Simulation summary

crystal, symmetry, functional, remark, net moment per formula unit [μB]
Al2F6MoNa, Fm-3m, optB86b-vdW, another spin order may be lower, 3.0
ScP3, Im-3, r²SCAN, -, 0.00
Hf2Sb3Te, P21/m, r2SCAN+rVV10, -, 0.00
GeVO3, R-3, r2SCAN+U, -, 0.00
AsCo3, Pm-3n, HSE, another spin order may be lower, 5.89
CCr2Ge2Zr2, C2/m, r²SCAN, -, 0.00
AlGa2Ni3, P212121, r²SCAN, -, 0.00
BaCu2O4, I41/a, r²SCAN, -, 0.00
roterbärite (BiCuPdSe3), -, r²SCAN, -, 0.00
Br2Cl2Si, C2/c, rev-vdW-DF2, -, 0.00
Er2IrNa3S6, C2/m, r²SCAN, 4f moments left out, 0.00
MgZnV2F10, C2, optB88-vdW, another spin order may be lower, 4.00
GdO8Rb3V2, P-3m1, r²SCAN, the magnetic order is undecided, 7.0
Rb2LiAlAs2, Pmmn, HSE06+D3, -, 0.00
B4ErPd, Pmma, r²SCAN, 4f moments left out, 0.00
TiMnIrNi, P42/mmc, r²SCAN, another spin order may be lower, 3.84
Ce2Cl2Ge, P-3m1, DFT-LDA, -, 1.76
CoNbNiSi2, I-4m2, GGA-PBE, -, 0.40
Al3Ca2O6, I-43m, HSEsol, -, 0.00
CsRbK2CuAs2, R3m, BLYP, another spin order may be lower, 0.97
Ta4Nb3WSi16, P222, r²SCAN, -, 0.00
LaNO2Tc, Pnma, r²SCAN, -, 0.00
Ag2Lu2Sn, P4/mbm, r²SCAN, -, 0.00
AlGa7N8, P3m1, HSE, -, 0.00
CSi, Pbca, r²SCAN, -, 0.00
Ni8P3, R-3c, r2SCAN+rVV10, -, 0.00
BBiZr2, P63/mmc, GGA-PBEsol, -, 0.00
AlBe2Ge2N5, P21, r²SCAN, -, 0.00
FeMnZr, Imma, GGA-PBEsol, -, 2.16
MgMnO2Se2Sr2, Cm, HSE, -, 0.00
Os2Si2Sm, I4/mmm, r²SCAN, 4f moments left out, 0.00
SrSn(PO4)2, C2/c, HSE, -, 0.00